PbGaIO6 (P312) / DFT-r2SCAN / energy separation between the two highest valence bands: 1.13 eV
Ta6Bi2P (P-62m) / DFT-r2SCAN / electronic density of states near the Fermi level (within about 0.2 eV): 0.532 states/eV per atom
Mo2CrS2Se4 (P3m1) / LDA+U (remark: not the ground state; doubtful) / min. optical phonon freq. at Γ (imag. as negative): 13.96 cm^-1
Cu2GaAl2 (Pmmn) / DFT-r2SCAN / orbital-resolved DOS at EF for Cu 3d (eV⁻¹ per Cu atom): 0.052 / orbital-resolved DOS at EF for Ga 4s (eV⁻¹ per Ga atom): 0.063 / orbital-resolved DOS at EF for Ga 4p (eV⁻¹ per Ga atom): 0.18 / orbital-resolved DOS at EF for Al 3p (eV⁻¹ per Al atom): 0.16